First-principles data

Calculations on CdSrBaAs$_{2}$ (space group Cmc2$_{1}$, no. 36) with r2SCAN+rVV10 yield a mean Bader charge (Ba) of 1.33 e, a mean Bader charge (Sr) of 1.39 e, a mean Bader charge (Cd) of 0.27 e and a mean Bader charge (As) of -1.49 e.

With r2SCAN+rVV10, we obtain for C$_{7}$H$_{4}$ClFO (space group P2$_{1}$/c, no. 14) a mean Bader charge (C) of 0.24 e, a mean Bader charge (H) of 0.11 e, a mean Bader charge (O) of -1.18 e, a mean Bader charge (Cl) of -0.27 e and a mean Bader charge (F) of -0.69 e.

With r2SCAN+rVV10, we obtain for AgCu3In4Te8 (space group P1) a mean Bader charge (Ag) of 0.12 e, a mean Bader charge (Cu) of 0.22 e, a mean Bader charge (In) of 0.80 e and a mean Bader charge (Te) of -0.50 e.

With r²SCAN, we obtain for Pt$_{3}$IrHf$_{4}$ (space group Pmm2, no. 25) a mean Bader charge (Hf) of 1.83 e, a mean Bader charge (Ir) of -1.88 e and a mean Bader charge (Pt) of -1.81 e.

With r2SCAN+rVV10, we obtain for AuAgCl$_{6}$ (space group C2/m, no. 12) a mean Bader charge (Ag) of 0.71 e, a mean Bader charge (Au) of 0.85 e and a mean Bader charge (Cl) of -0.26 e.

Calculations on Au$_{2}$CoLa$_{7}$ (space group C2/c, no. 15) with r²SCAN yield a mean Bader charge (La) of 0.75 e, a mean Bader charge (Co) of -1.59 e and a mean Bader charge (Au) of -1.84 e.

Calculations on VNiSe$_{4}$ (space group P2/m, no. 10) with r2SCAN+rVV10 yield a mean Bader charge (Ni) of 0.53 e, a mean Bader charge (V) of 1.41 e and a mean Bader charge (Se) of -0.48 e.

With r²SCAN, we obtain for Pd$_{3}$Ni (space group I4/mmm, no. 139) a mean Bader charge (Ni) of 0.36 e and a mean Bader charge (Pd) of -0.12 e.

With r²SCAN, we obtain for Ti3Pd2Pt3 (space group Immm) a mean Bader charge (Ti) of 1.60 e, a mean Bader charge (Pd) of -0.50 e and a mean Bader charge (Pt) of -1.27 e.

With r2SCAN+U, we obtain for copper metagermanate (space group P$\bar{1}$, no. 2) a mean Bader charge (Cu) of 1.29 e, a mean Bader charge (Ge) of 2.46 e and a mean Bader charge (O) of -1.25 e.

With r²SCAN, we obtain for Rh$_{2}$MgSe$_{4}$ (space group Fd$\bar{3}$m, no. 227) a mean Bader charge (Mg) of 1.63 e, a mean Bader charge (Rh) of 0.40 e and a mean Bader charge (Se) of -0.61 e.

With r²SCAN, we obtain for Na2Pd6P (space group Fm-3m) a mean Bader charge (Na) of 0.80 e, a mean Bader charge (Pd) of -0.31 e and a mean Bader charge (P) of 0.24 e.

With r²SCAN, we obtain for Ni$_{3}$ScSi$_{2}$ (space group P6/mmm, no. 191) a mean Bader charge (Sc) of 1.66 e, a mean Bader charge (Ni) of -0.62 e and a mean Bader charge (Si) of 0.10 e.

Calculations on SrC$_{18}$ (space group P$\bar{6}$2m, no. 189) with r2SCAN+rVV10 yield a mean Bader charge (Sr) of 1.08 e and a mean Bader charge (C) of -0.06 e.

Calculations on MnMg$_{2}$BaSe$_{4}$ (space group Cmcm, no. 63) with r2SCAN+rVV10 yield a mean Bader charge (Ba) of 1.43 e, a mean Bader charge (Mg) of 1.69 e, a mean Bader charge (Mn) of 1.03 e and a mean Bader charge (Se) of -1.46 e.

With r²SCAN, we obtain for Sn$_{2}$Al$_{2}$Au$_{7}$ (space group P$\bar{1}$, no. 2) a mean Bader charge (Au) of -0.77 e, a mean Bader charge (Al) of 1.94 e and a mean Bader charge (Sn) of 0.76 e.